chalcopyrite AgAlSe2 in I-42d by PBEsol → unit-cell volume 385.5 Å³, number of atoms in the cell 16
KAg2PuCl6 in R-3, no. 148 by r²SCAN+U → unit-cell volume (hexagonal axes) 876.9 Å³, number of formula units Z 3
TiNbSi4 in Amm2, no. 38 by PBE → unit-cell volume (Z = 2) 176.1 Å³, volume per atom 14.67 Å³
InGaF6 in Fm-3m, no. 225 by HSEsol → unit-cell volume 483.2 Å³, number of formula units Z 4, volume per atom 15.10 Å³
In3AlSbAs3 in P3m1, no. 156 by PBE+D3(BJ) → unit-cell volume 230.9 Å³, number of atoms in the cell 8
Al6NP4As in P3m1, no. 156 by r2SCAN → unit-cell volume 229.0 Å³, number of formula units Z 1
BaSn2S3 in C2/c, no. 15 by PET-OMat-S (machine-learned potential) → unit-cell volume 806.6 Å³, number of atoms in the cell 24, volume per atom 33.61 Å³
ordered Zr0.5Ti0.5S2 in P2/m, no. 10 by r²SCAN+rVV10 → unit-cell volume (6 atoms) 126.4 Å³, volume per atom 21.06 Å³
AlB3P3As in Cm, no. 8 by PET-OMat-S (machine-learned potential) → unit-cell volume (16 atoms) 232.2 Å³
LiReN2 in P63/mmc, no. 194 by r2SCAN → unit-cell volume 73.20 Å³, number of formula units Z 2
Sc3C2Br in P-3m1 by r2SCAN → unit-cell volume (Z = 1) 95.25 Å³, volume per atom 15.88 Å³
ordered Sc0.5In0.5N in R-3m, no. 166 by MACE-MPA-0 (machine-learned potential) → unit-cell volume (hexagonal axes) 146.1 Å³, number of atoms in the cell 12